| Compound | Symmetry | lab value | Method | Result |
|---|---|---|---|---|
| Rb3GdSb2O6 | P-3m1 | - | r2SCAN | magnitude of ms(Gd) with SOC 6.83 μB; total spin moment M_spin with spin–orbit coupling (SOC) 6.97 μB per formula unit |
| Mg2Ir3Zn3 | Amm2 | - | r2SCAN | ΔEf -0.30 eV atom⁻¹ |
| Mg3Sb2 | Ia-3 | Mg3Sb2 (P-3m1): hole mass = 0.57 m_e (approximate) | r2SCAN+rVV10 | n-type DOS effective mass 0.52 m_0; Nc at room temperature 9.4e+18 cm⁻³; energy difference between the first and second conduction bands 0.00 eV; hole effective mass mp* 0.74 m_0; density of states effective mass of holes 2.5 m_0; valence band effective density of states Nv at room temperature 9.9e+19 cm⁻³ |
| GdBi2AuO6 | P2/m | - | r2SCAN | energy above the convex hull 0.0 meV atom⁻¹; atomisation energy per atom 4.58 eV atom⁻¹; D_calc 9.57 g/cm^3; formation energy per atom including spin-orbit coupling -1.593 eV atom⁻¹ |